First-principles data

BaNi3Cu2 in P6/mmm
functional: r2SCAN
d(log moment)/d(log volume): 1.91
hydrostatic bulk modulus: 104 GPa

amorphous Hf65Zr19Y11Ti5 oxide
functional: r2SCAN+rVV10
remark: a learned potential made the glass
minimum thermal conductivity at 300 K (Cahill-Pohl model): 0.94 W/m·K
high-temperature amorphous limit of thermal conductivity (Cahill–Pohl): 1.1 W/m·K
longitudinal sound velocity: 4.97 km s⁻¹
transverse sound velocity vt: 2.59 km s⁻¹

Pb3Mn3(TeO6)(PO4)2 in P321
functional: r2SCAN+U
crystallographic density Dx: 5.91 g/cm³
observed: Pb3Mn3(TeO6)(PO4)2 (trigonal): density 6.029 g/cm³ (X-ray density)

Na2Ta4O11 in R-3c, interstitial H, in the growth that favours it most
functional: r2SCAN with HSE06 band edges
charge-state +1 formation energy (EF at the VB maximum): -2.23 eV
charge-state -1 formation energy (EF at the VB maximum): 6.00 eV

Tl6I3ClF2 in C2/m
functional: r2SCAN+rVV10
heat of formation: -1.13 eV atom⁻¹

In3Ga8Al3 in Immm
functional: r2SCAN
bare conduction-electron plasma energy Ep: 6.95 eV
lowest bare plasma energy over all polarisations: 6.38 eV
lowest plasmon frequency: 13.24 eV
localized surface plasmon resonance quality factor −ε1/ε2 at 633 nm: 1.7
solar absorptance αs (opaque): 13 %
daylight transmission at 10 nm thickness: 8 %

ordered Hf0.5Zr0.5O2 in Pc, Mg-Sr pair (Mg_Hf–Sr_Hf), an ordered alloy
functional: HSE06
metastable charge-state transition level (0/−1) referenced to the VBM: 1.28 eV
metastable charge-state transition level (0/−1) under the CBM: 4.30 eV
metastable charge-state transition level (−3/−4) referenced to the VBM: 1.76 eV
metastable charge-state transition level (−3/−4) under the CBM: 3.82 eV

Ca(VO)2(PO4)2·4H2O in P1
functional: r2SCAN+U
Curie point temperature: 1.1 K
T_MFA: 3.4 K
Weiss constant θ: 3.4 K
magnon energy bandwidth: 5.9 meV
magnon stiffness: 1.8 meV Å²
exchange stiffness parameter: 0.01 pJ/m

Sr2AuGe2Si in Fmmm
functional: r2SCAN
calculated band gap Eg: 0.00 eV

Zn3(BO3)2 in P-1
functional: r2SCAN
shear elastic modulus: 32.5 GPa
elastic modulus: 86.4 GPa
Poisson's ratio σ: 0.33
crystallographic density Dx: 4.19 g/cm³
hydrostatic bulk modulus: 65.3 GPa
universal anisotropy index A^U: 2.8

C26H26Cu2N8O8 in P-1
functional: r2SCAN+rVV10
mean atoms-in-molecules (AIM) charge on Cu: 1.16 e
mean atoms-in-molecules (AIM) charge on C: 0.59 e
mean atoms-in-molecules (AIM) charge on O: -1.24 e
mean atoms-in-molecules (AIM) charge on N: -1.32 e
mean atoms-in-molecules (AIM) charge on H: 0.10 e

Ti3SiN in Cmcm
functional: r2SCAN
shear elastic modulus: 120 GPa
elastic modulus: 296 GPa
Poisson's ratio σ: 0.24
crystallographic density Dx: 4.74 g/cm³
hydrostatic bulk modulus: 187 GPa
universal anisotropy index A^U: 0.54

Na3Ho2ScTe6 in C2/m
functional: r2SCAN+rVV10
remark: 4f levels left out
ΔE_hull: 4 meV per atom
crystallographic density Dx: 5.59 g/cm³
formation enthalpy with spin-orbit coupling: -1.493 eV atom⁻¹

SrCaPdGa in Amm2
functional: r2SCAN
Vzz(Ga): 5.64 ×10²¹ V/m²
Ga quadrupolar asymmetry parameter ηQ: 0.34
Ga quadrupolar coupling magnitude: 23.3 MHz
highest nuclear quadrupole resonance frequency of gallium: 11.9 MHz

NiMnTi2O6 in R3, at 600 K
functional: r2SCAN+U
a-axis lattice thermal conductivity: 4.7 W/m·K
κL,b: 4.7 W/m·K
phonon thermal conductivity parallel to c: 4.2 W/m·K

filled skutterudite ThFe4P12
functional: HSE06 with spin–orbit coupling
number density of carriers of each sign without doping at 600 K: 4.2e+15 cm^-3
number density of carriers of each sign without doping at 900 K: 2.2e+17 cm^-3

BaP10 in Cmc2_1, S dopant on a P site (S_P), site 4a at 0 0.19 0.58
functional: r2SCAN with HSE06 band edges
remark: further charges may be stable
charge-state transition level (+1/−1) referenced to the VBM: 1.33 eV
charge-state transition level (+1/−1) under the CBM: 0.62 eV

Ni2Sc2O7(110) slab in Fd-3m, outermost layer half a layer of O, subsurface half a layer of NiSc, half a layer of O and NiScO3, from the bulk band edges
functional: HSE06
surface electron affinity χ: 5.52 eV

ThCoGe in Cmcm
functional: r2SCAN
absorptive part of the interband relative permittivity at 0.5 eV: 50
absorptive part of the interband relative permittivity at 0.75 eV: 48
absorptive part of the interband relative permittivity at 1 eV: 47
absorptive part of the interband relative permittivity at 1.25 eV: 32
absorptive part of the interband relative permittivity at 1.5 eV: 21
absorptive part of the interband relative permittivity at 2 eV: 13

C9H10BrNO4S in P-1
functional: r2SCAN+rVV10
Vzz(N): -10.0 ×10²¹ V/m²
N quadrupolar asymmetry parameter ηQ: 0.35
N quadrupolar coupling magnitude: 4.95 MHz
highest nuclear quadrupole resonance frequency of nitrogen: 4.14 MHz
Vzz(S): 3.48 ×10²¹ V/m²
S quadrupolar asymmetry parameter ηQ: 0.10

SrSnO3(121) slab in Imma, outermost layer 2 O, subsurface O, from the bulk band edges
functional: HSE06
surface electron affinity χ: 4.11 eV

C5H9ClN6O2 in P21
functional: r2SCAN+rVV10 shifted to the HSE06 gap
direct absorption edge (α = 1 μm⁻¹): 3.85 eV
calculated absorption edge offset above Eg: 0.07 eV
direct absorption edge (α = 10 μm⁻¹): 3.86 eV
linear absorption coefficient (direct transitions, 589 nm): 0.00 per μm
limiting efficiency of a 0.5-micrometre-thick solar cell based on the direct absorption spectrum: 0.2 %

Ag2MgGeS4 in Pmn2_1, CB electrons
functional: r2SCAN with spin–orbit coupling
maximum power factor divided by relaxation time at 600 K with a Seebeck coefficient magnitude of at least 100 μV/K: 5.2 ×10¹⁰ W/(m K² s)
maximum power factor divided by relaxation time at 900 K with a Seebeck coefficient magnitude of at least 100 μV/K: 10 ×10¹⁰ W/(m K² s)

ordered Sr2.5Ca0.5AlO4F in Fmm2, Sr-site vacancy (V_Sr), site 8d at 0.17 0 0.34
functional: r2SCAN with HSE06 band edges
remark: further charges may be stable
PL FWHM (300 K, electron capture, initial charge -1): 0.75 eV

BiN2F5 in Immm, holes
functional: r2SCAN with spin–orbit coupling
remark: The holes are so heavy that they may hop rather than move in bands, which the calculation assumes
Seebeck coefficient at 300 K and a carrier concentration of 1e+18 cm⁻³: 830 μV/K
Seebeck coefficient at 300 K and a carrier concentration of 1e+19 cm⁻³: 631 μV/K
Seebeck coefficient at 300 K and a carrier concentration of 1e+20 cm⁻³: 433 μV/K
Seebeck coefficient at 300 K and a carrier concentration of 1e+21 cm⁻³: 230 μV/K

La2Pt2Zn3 in C2/m
functional: r2SCAN
La 5d projected DOS at the Fermi level (states/eV per La atom): 0.79
La 4f projected DOS at the Fermi level (states/eV per La atom): 0.089
Pt 5d projected DOS at the Fermi level (states/eV per Pt atom): 0.15
Zn 3d projected DOS at the Fermi level (states/eV per Zn atom): 0.008

Mg2CdO3 in P-6m2
functional: MACE-MPA-0 (machine-learned potential)
heat of formation: -2.13 eV atom⁻¹

Na2BeSi2O6 in Fdd2
functional: HSE06
calculated band gap Eg: 6.73 eV

K2CuMnCl5 in Cmc2_1
functional: r2SCAN+U+rVV10
heat of formation: -1.68 eV atom⁻¹

La6CoIrPt2 in R3
functional: r2SCAN
shear elastic modulus: 14.9 GPa
elastic modulus: 41.1 GPa
Poisson's ratio σ: 0.38
crystallographic density Dx: 8.03 g/cm³
hydrostatic bulk modulus: 56.6 GPa
universal anisotropy index A^U: 0.30

Li4NH in I4_1/a, at 300 K
functional: r2SCAN
third-order anharmonic force in classically sampled thermal configurations as a percent of the harmonic force: 22
four-phonon share of heat-carrying phonon scattering in per cent: 12
percentage of lattice thermal conductivity from wave-like tunnelling: 11

NiSb2F8 in C2/c
functional: r2SCAN+U shifted to the HSE06 gap
RI at 589 nm (along b): 1.57
RI at 589 nm (6° from the c axis): 1.57
refractive index (589 nm, nearly ⊥ bc plane): 1.60